First-principles data

r2SCAN predicts that the (001) surface of FeCoSn2 in P2/m (ending in half a plane of CoSn over Sn and FeCo) has a work function of 4.4 eV. r2SCAN+rVV10 with HSE06 band edges predicts that monoclinic Al₂O₃(100) covered by tetragonal YSi₂(001) (remark: this method failed a lab check: a barrier's change between two metals on one substrate) has a Schottky barrier Φn of 2.80 eV and a Schottky barrier Φp of 3.84 eV. r2SCAN predicts that Ba6Ag5Sn in Immm has a volume per atom of 35 Å^3/atom. r2SCAN+rVV10 gives the thallium silver copper bromide Tl₂AgCu₂Br₆ in No. 12 an E_f of -0.6 eV per atom. PBEsol predicts that RuIr₃ intermetallic in No. 47 has a density of states N(E) averaged over approximately EF ± 0.2 eV of 0.946 states/eV per atom, a Hill-averaged shear modulus GH of 251.8 GPa, a polycrystalline Young's modulus (Hill) of 619.2 GPa, a Poisson's ratio (Voigt–Reuss–Hill average) of 0.230, a polycrystalline longitudinal elastic wave velocity vl of 5.950 km s⁻¹ and a transverse wave speed cT in a polycrystalline solid of 3.525 km s⁻¹. HSE06 predicts that S on F's site in matlockite-type SrClF in P4/nmm has an ε(3+/2+) − Ev of 0.84 eV, an Ec − ε(3+/2+) of 6.53 eV, an ε(2+/1+) − Ev of 1.20 eV, an Ec − ε(2+/1+) of 6.17 eV, an ε(1+/0) − Ev of 2.74 eV and an Ec − ε(1+/0) of 4.63 eV. r2SCAN+rVV10 gives Ba3In2 in C2/c a calculated Eg of 0.0 eV. HSE06 predicts that C₆H₆N₉Na₃O₃ (sodium tricyanomelaminate trihydrate) in No. 190 has a calculated Eg of 5.1 eV. r2SCAN+rVV10 gives Rb2Pb2PaS6 in C2/m a density of electronic states at εF of 0.48 per eV per atom. HSE06 gives the strontium indium phosphide SrIn₂P₂ in No. 194 a calculated Eg of 1.0 eV. r2SCAN predicts that the holmium copper germanide Ho₂CuGe₆ in No. 38 has a minimum Cu–Ge interatomic distance of 2.30 Å, a closest Ge–Ge contact distance of 2.46 Å and a minimum Ho–Ge interatomic distance of 2.97 Å. r2SCAN gives the thulium copper arsenide TmCuAs₂ in No. 129 a plasma frequency of 5.4 eV, a Fermi velocity vF (rms) of 1.09 ×10⁶ m/s, a DOS at EF summed over both spin channels of 0.17 per eV per atom, an electron–phonon coupling constant λ of 0.45, a transport e-ph coupling strength (λtr) of 0.97 and a phonon energy at which the cumulative transport electron-phonon coupling reaches half its total of 12 meV. r2SCAN with spin–orbit coupling gives Cs₆Br₃ClF₂ in No. 12 an energy separation of the spin-split valence bands of 0.00 meV, a valence-band spin-splitting coefficient α of 0.00 eV Å, a conduction-band spin splitting of 0.00 meV and a spin-splitting coefficient αCB of 0.00 eV Å. r2SCAN+U+rVV10 gives the cesium chromium chloride Cs₂CrCl₅ in No. 123 an E_above_hull of 40 meV per atom and a ρ of 3.20 g/cc. r2SCAN predicts that the barium magnesium germanide BaMgGe in No. 129 has a dω/dP of the highest-frequency phonon of 4.8 cm-1/GPa, a −d ln ω_max/d ln V of 0.64, a γ_min for phonon modes with ω ≥ 50 cm-1 of 0.64 and a volumetric elastic modulus of 35 GPa. r2SCAN with spin–orbit coupling predicts that electron carriers in PbCl2-type thorium disulfide in No. 62 has a thermoelectric power (TEP) at 300 K with doping of 1e+18 per cubic centimetre of -465 uV/K, a thermoelectric power (TEP) at 300 K with doping of 1e+19 per cubic centimetre of -270 uV/K, a thermoelectric power (TEP) at 300 K with doping of 1e+20 per cubic centimetre of -102 uV/K and a thermoelectric power (TEP) at 300 K with doping of 1e+21 per cubic centimetre of -23 uV/K.